| formula | symmetry | case | experimental value | method | remark | result |
|---|---|---|---|---|---|---|
| Ca4PdAu | C2/c | - | - | DFT (r2SCAN) | - | ρ 4.38 g/cm³; formation energy with respect to competing phases 18 meV/atom; energy of cohesion 3.22 eV per atom; total DOS at the Fermi energy 0.53 per eV per atom |
| Fe5RhO9 | P3c1 | - | - | DFT (r2SCAN) | - | ρ 5.76 g/cm³; formation energy with respect to competing phases 16 meV/atom; energy of cohesion 5.16 eV per atom |
| mercury(II) sulfide | R3m | - | HgS (phase not stated): density 8.1 g/cm³ (given as specific gravity) | DFT (r2SCAN) | - | ρ 7.376 g/cm³; mean distance to the closest neighbouring atom 2.570 angstrom; unit-cell parameter a 4.201 angstrom; c lattice constant 51.41 angstrom; avg. NN distance at the Hg site (4 neighbors) 2.572 angstrom |
| Na3GaP2 | Ibam | - | - | DFT (r2SCAN) | - | ρ 2.46 g/cm³; formation energy with respect to competing phases -2 meV/atom; energy of cohesion 2.68 eV per atom |
| SrCa4O5 | R-3m | - | - | r2SCAN+rVV10 | - | ρ 3.81 g/cm³; formation energy with respect to competing phases 18 meV/atom; energy of cohesion 5.72 eV per atom |
| Ti2RuSi | Pmmn | - | - | DFT (r2SCAN) | - | ρ 6.22 g/cm³; formation energy with respect to competing phases 183 meV/atom; energy of cohesion 5.75 eV per atom; total DOS at the Fermi energy 0.66 per eV per atom |
| Cu3Sn4 | C2/m | - | - | r2SCAN+rVV10 | - | ρ 8.15 g/cm³; formation energy with respect to competing phases 59 meV/atom; energy of cohesion 3.71 eV per atom; total DOS at the Fermi energy 0.33 per eV per atom |
| amorphous Sn53In31Al16 oxide | - | - | - | r2SCAN+rVV10 | a learned potential made the glass | mass density 6.237 g/cm³; Young's modulus E 121.958 GPa; mean number of nearest neighbours around a cation 5.588; mean bond length ⟨d⟩ 2.060 angstrom; ΔEf -1.966 eV per atom |
| a-Hf0.55Al0.45O0.71N0.71 | - | - | - | r2SCAN+rVV10 | a learned potential made the glass | mass density 7.46 g/cm³ |
| CaSi2Sb | P4/nmm | - | - | DFT (r2SCAN) | - | ρ 3.74 g/cm³; formation energy with respect to competing phases 289 meV/atom; energy of cohesion 3.75 eV per atom; total DOS at the Fermi energy 0.32 per eV per atom |
| CsCl-type osmium monosilicide | - | - | density 13.98 g/cm³ (CsCl type) | DFT (r2SCAN) | - | ρ 14.33 g/cm³; formation energy with respect to competing phases 27 meV/atom; energy of cohesion 6.74 eV per atom; total DOS at the Fermi energy 0.13 per eV per atom |
| a-Ge14As22Se64 (at.%) | - | - | - | r2SCAN+rVV10 | a learned potential made the glass | mass density 4.23 g/cm³ |
| Zr60Co15Mo13Al12 amorphous alloy (at.%) | - | - | - | DFT (r2SCAN) | a learned potential made the glass | mass density 6.807 g/cm³; mean coordination number ⟨r⟩ 12.323; mean bond length ⟨d⟩ 3.023 angstrom; ΔEf -0.062 eV per atom |
| magnesium metasilicate | Pmma | - | MgSiO3 (phase not stated): density 3.19 g/cm³ (monoclinic) | DFT (r2SCAN) | - | ρ 3.01 g/cm³; formation energy with respect to competing phases 107 meV/atom; energy of cohesion 5.94 eV per atom |
| a-SnO2–WO3–Ga2O3 (72 mol% SnO2, 20.4 mol% WO3, 7.5 mol% Ga2O3) | - | - | - | r2SCAN+rVV10 | a learned potential made the glass | mass density 6.494 g/cm³; Young's modulus E 107.674 GPa; mean number of nearest neighbours around a cation 5.556; mean bond length ⟨d⟩ 2.007 angstrom; ΔEf -1.866 eV per atom |
| a-Si0.92Zr0.08O0.23N1.18 | - | - | - | r2SCAN+rVV10 | a learned potential made the glass | mass density 3.19 g/cm³ |
| Y3Ge2 | R-3 | - | - | DFT (PBEsol) | - | ρ 5.54 g/cm³; formation energy with respect to competing phases 58 meV/atom; total DOS at the Fermi energy 0.66 per eV per atom |
| Re2Sn2S7Se | P3m1 | - | - | r2SCAN+rVV10 | - | ρ 5.853 g/cm³; mean distance to the closest neighbouring atom 2.507 angstrom; unit-cell parameter a 3.593 angstrom; c lattice constant 23.17 angstrom; avg. NN distance at the Re site (6 neighbors) 2.474 angstrom |
| a-Si36As24Te40 (at.%) | - | - | - | r2SCAN+rVV10 | a learned potential made the glass | mass density 4.28 g/cm³ |
| a-Ti64N36 (at.%) | - | - | - | DFT (r2SCAN) | a learned potential made the glass | mass density 4.817 g/cm³; mean coordination number ⟨r⟩ 10.353; mean bond length ⟨d⟩ 2.586 angstrom; ΔEf -1.215 eV per atom |
| a-Si0.74Al0.26O1.65N0.14 | - | - | - | r2SCAN+rVV10 | a learned potential made the glass | mass density 2.391 g/cm³; Young's modulus E 76.305 GPa; mean number of nearest neighbours around a cation 3.990; mean bond length ⟨d⟩ 1.664 angstrom; ΔEf -2.802 eV per atom |
| Zr2TeI2 | R3m | - | - | rev-vdW-DF2 | - | ρ 6.69 g/cm³; formation energy with respect to competing phases 8 meV/atom; total DOS at the Fermi energy 0.13 per eV per atom |
| SrW3 | Pm-3n | - | - | DFT (r2SCAN) | - | ρ 14.05 g/cm³; formation energy with respect to competing phases 1714 meV/atom; energy of cohesion 4.71 eV per atom; total DOS at the Fermi energy 1.10 per eV per atom |
| CrAl3 | I4/mmm | no spin | - | DFT (r2SCAN) | - | ρ 3.98 g/cm³; energy of cohesion 3.60 eV per atom; total DOS at the Fermi energy 1.276 per eV per atom |